Simulation summary

At the r2SCAN with HSE06 band edges level, Si vacancy in Cu2CdSiS4 (Pmn21) shows a unpaired electrons (charge +2) of 0.00, a unpaired electrons (charge +1) of 1, a unpaired electrons (charge 0) of 0.00, a unpaired electrons (charge -1) of 3, a unpaired electrons (charge -2) of 2 and a unpaired electrons (charge -3) of 1.

According to r2SCAN+rVV10 with HSE06 band edges, the C_N defect in hexagonal antiperovskite Ba3SbN has a unpaired electrons (charge +2) of 1, a unpaired electrons (charge +1) of 0.00, a unpaired electrons (charge 0) of 1 and a unpaired electrons (charge -1) of 0.00.

At the r2SCAN with HSE06 band edges level, Al on N's site in ScAl7N8 (Cm) (site 4b at 0.03 0.26 0.18) (remark: further charges may be stable) shows a unpaired electrons (charge +4) of 0.00, a unpaired electrons (charge +3) of 1, a unpaired electrons (charge +2) of 0.00, a unpaired electrons (charge +1) of 1, a unpaired electrons (charge 0) of 0.00 and a unpaired electrons (charge -1) of 1.

At the r2SCAN+rVV10 with HSE06 band edges level, the N_Te defect in In2Te2Se (Cc, no. 9) (site 4a at 0.15 0.28 0.9) (remark: further charges may be stable) shows a unpaired electrons (charge 0) of 1 and a unpaired electrons (charge -1) of 0.00.

According to r2SCAN+rVV10 with HSE06 band edges, the H_i defect in bulk Janus 3R-molybdenum sulfide selenide has a unpaired electrons (charge +1) of 0.00, a unpaired electrons (charge 0) of 1 and a unpaired electrons (charge -1) of 0.00.

At the r2SCAN with HSE06 band edges level, Nb on Ti's site in Pb3ZrTi2O9 (Cm) (site 2a at 0.31 0 0.82) (remark: further charges may be stable) shows a unpaired electrons (charge +1) of 0.00 and a unpaired electrons (charge 0) of 1.

According to r2SCAN with HSE06 band edges, the N_O defect in scheelite lanthanum niobate (remark: further charges may be stable) has a unpaired electrons (charge +3) of 0.00, a unpaired electrons (charge +2) of 1, a unpaired electrons (charge 0) of 1 and a unpaired electrons (charge -1) of 0.00.

According to r2SCAN with HSE06 band edges, the Mn_Mo defect in MoDyO4Cl (C2/m, no. 12) (remark: further charges may be stable) has a unpaired electrons (charge +1) of 0.00, a unpaired electrons (charge 0) of 1, a unpaired electrons (charge -1) of 2 and a unpaired electrons (charge -2) of 3.

At the r2SCAN with HSE06 band edges level, the Si_i defect in MgLi2Si (P-43m, no. 215) (remark: further charges may be stable) shows a unpaired electrons (charge +1) of 1 and a unpaired electrons (charge 0) of 0.00.

At the r2SCAN with HSE06 band edges level, the Zr_i defect in reidite (zirconium silicate) (remark: further charges may be stable) shows a unpaired electrons (charge +4) of 0.00, a unpaired electrons (charge +2) of 0.00, a unpaired electrons (charge +1) of 1, a unpaired electrons (charge 0) of 0.00 and a unpaired electrons (charge -2) of 0.00.

At the r2SCAN with HSE06 band edges level, the V_Mg defect in cubic magnesium phosphide (remark: further charges may be stable) shows a unpaired electrons (charge +4) of 0.00, a unpaired electrons (charge +3) of 1, a unpaired electrons (charge -1) of 1 and a unpaired electrons (charge -2) of 0.00.

According to r2SCAN with HSE06 band edges, the H_i defect in rock-salt lithium hydride has a unpaired electrons (charge +1) of 0.00, a unpaired electrons (charge 0) of 1 and a unpaired electrons (charge -1) of 0.00.

At the r2SCAN with HSE06 band edges level, the Nb_W defect in scheelite-type strontium tungstate (remark: further charges may be stable) shows a unpaired electrons (charge +1) of 0.00, a unpaired electrons (charge 0) of 1 and a unpaired electrons (charge -1) of 0.00.

At the r2SCAN with HSE06 band edges level, the O_i defect in α-WLa2O6 (remark: further charges may be stable) shows a unpaired electrons (charge +3) of 1, a unpaired electrons (charge +1) of 1, a unpaired electrons (charge 0) of 0.00, a unpaired electrons (charge -1) of 1 and a unpaired electrons (charge -2) of 0.00.

At the r2SCAN with HSE06 band edges level, the In_Zn defect in zinc sulfide (P3m1, no. 156) (site 1b at 1/3 2/3 0.38) (remark: further charges may be stable) shows a unpaired electrons (charge +1) of 0.00 and a unpaired electrons (charge 0) of 1.

At the r2SCAN with HSE06 band edges level, the V_Ta defect in TaKS5 (P2_1/c, no. 14) (site 4e at 0.04 0.07 0.74) (remark: further charges may be stable) shows a unpaired electrons (charge +1) of 0.00 and a unpaired electrons (charge 0) of 1.

According to r2SCAN+rVV10 with HSE06 band edges, interstitial Br in CuAlBr4 (P-42c) has a unpaired electrons (charge 0) of 1 and a unpaired electrons (charge -1) of 0.00.

According to r2SCAN with HSE06 band edges, the O_i defect in PdCa2O4 (Pbam, no. 55) (remark: further charges may be stable) has a unpaired electrons (charge 0) of 0.00 and a unpaired electrons (charge -1) of 1.

According to r2SCAN with HSE06 band edges, the N_S defect in Sc2SrS4 (Pnma, no. 62) (site 4c at 0.09 0.25 0.57) (remark: further charges may be stable) has a unpaired electrons (charge +2) of 1 and a unpaired electrons (charge -1) of 0.00.

According to r2SCAN with HSE06 band edges, the V_Ca defect in CaSrNF (R3m, no. 160) has a unpaired electrons (charge -1) of 1 and a unpaired electrons (charge -2) of 0.00.

At the r2SCAN with HSE06 band edges level, N vacancy in K2Sn(NH2)6 (R-3) (remark: further charges may be stable) shows a unpaired electrons (charge +1) of 0.00 and a unpaired electrons (charge 0) of 1.

According to r2SCAN with HSE06 band edges, the F_O defect in K2NiF4-type barium orthostannate (site 4e at 0 0 0.16) has a unpaired electrons (charge +1) of 0.00, a unpaired electrons (charge 0) of 1 and a unpaired electrons (charge -1) of 0.00.

At the r2SCAN with HSE06 band edges level, F on O's site in La2YRhO6 (P21/c) (site 4e at 0.15 0.04 0.26) shows a unpaired electrons (charge +1) of 0.00, a unpaired electrons (charge 0) of 1 and a unpaired electrons (charge -1) of 0.00.

At the r2SCAN with HSE06 band edges level, the Al_Sn defect in SnSrS3 (Pnma, no. 62) shows a unpaired electrons (charge +1) of 0.00, a unpaired electrons (charge 0) of 1 and a unpaired electrons (charge -1) of 0.00.

At the r2SCAN+rVV10 with HSE06 band edges level, the Ba_i defect in PdBaS2 (Cmcm, no. 63) (remark: further charges may be stable) shows a unpaired electrons (charge +2) of 0.00 and a unpaired electrons (charge +1) of 1.

At the r2SCAN with HSE06 band edges level, the Ba_i defect in Sr2BaF6 (I4/mmm, no. 139) (remark: further charges may be stable) shows a unpaired electrons (charge +2) of 0.00 and a unpaired electrons (charge +1) of 1.

According to r2SCAN with HSE06 band edges, interstitial Zr in Zr3SiO8 (I-42m) (remark: further charges may be stable) has a unpaired electrons (charge +5) of 1, a unpaired electrons (charge +4) of 0.00, a unpaired electrons (charge +2) of 0.00, a unpaired electrons (charge +1) of 1 and a unpaired electrons (charge 0) of 0.00.

According to r2SCAN with HSE06 band edges, F on O's site in Tb2Ti2O5S2 (I4/mmm) (site 8g at 0 0.5 0.1) (remark: further charges may be stable) has a unpaired electrons (charge +1) of 0.00 and a unpaired electrons (charge 0) of 1.

At the r2SCAN+rVV10 with HSE06 band edges level, the Al_i defect in ordered In0.5Al0.5Sb (P-4m2, no. 115) (remark: further charges may be stable) shows a unpaired electrons (charge +2) of 1 and a unpaired electrons (charge +1) of 0.00.

According to r2SCAN with HSE06 band edges, O vacancy in Mg2B2O5 (P-1) (site 2i at 0.06 0.86 0.3) has a unpaired electrons (charge +2) of 0.00, a unpaired electrons (charge 0) of 0.00, a unpaired electrons (charge -1) of 1 and a unpaired electrons (charge -2) of 0.00.

According to r2SCAN+rVV10 with HSE06 band edges, the N_Se defect in ordered Mg0.5Cd0.5Se (R3m, no. 160) (site 3a at 0 0 0.37) (remark: further charges may be stable) has a unpaired electrons (charge 0) of 1 and a unpaired electrons (charge -1) of 0.00.

At the r2SCAN with HSE06 band edges level, V on Y's site in YVO4 (I41/amd) shows a unpaired electrons (charge +2) of 0.00, a unpaired electrons (charge +1) of 1, a unpaired electrons (charge 0) of 2 and a unpaired electrons (charge -1) of 3.